DFT results

Within DFT-HSE06, Ca4N2HI [R-3m] is found to have a unit cell volume (hexagonal axes, 24 atoms) of 464.7 Å³.